Q: What does rev-vdW-DF2 give for a nanosheet of orthorhombic ordered GeS0.5Se0.5 [Pmc21] (3 ML)?
A: The cleavage energy is 0.48 J/m².

Task: estimate the DFT (LDA) result for a nanosheet of 1T-titanium(IV) selenide (3 ML).
Answer: cleavage energy 0.34 J/m²

Q: What does DFT (LDA) give for a sheet of WSSe [R3m] (1 layer)?
A: The cleavage energy is 0.22 J/m².

Q: What does DFT (LDA) give for a nanosheet of hexagonal boron nitride [P-6m2] (2 ML)?
A: The cleavage energy is 0.19 J/m².

Q: What does DFT (LDA) give for a nanosheet of monoclinic niobium oxydiiodide [C2] (3 ML) (remark: doubtful)?
A: The cleavage energy is 0.23 J/m².

Task: estimate the PBE+D3(BJ) result for a nanosheet of monoclinic ordered Hf0.5Ti0.5S2 [P2/m] (layer number N = 1).
Answer: cleavage energy 0.45 J/m²

Task: estimate the PET-OMAD-S+D3(BJ) (machine-learned potential) result for a nanosheet of monoclinic SnZrS2Se2 [Pm] (2 ML).
Answer: cleavage energy 0.62 J/m²

Task: estimate the PBE+D3(BJ) result for a nanosheet of 3R-moly disulfide [R3m] (4 ML).
Answer: cleavage energy 0.56 J/m²

Q: What does PBE+D3(BJ) give for a nanosheet of trigonal platinum disulphide [P-3m1] (2 ML)?
A: The cleavage energy is 0.61 J/m².

Task: estimate the r²SCAN+D3(BJ) result for a nanosheet of rhombohedral Sb2Se2Te [R-3m] (layer number N = 1).
Answer: cleavage energy 0.34 J/m²

Task: estimate the SevenNet-0+D3(BJ) (machine-learned potential) result for a sheet of β-TeO2 [Pbca] (1 layer).
Answer: cleavage energy 0.58 J/m²

Task: estimate the r²SCAN+D3(BJ) result for a nanosheet of monoclinic ordered W0.5Mo0.5Se2 [C2/m] (2 ML).
Answer: cleavage energy 0.47 J/m²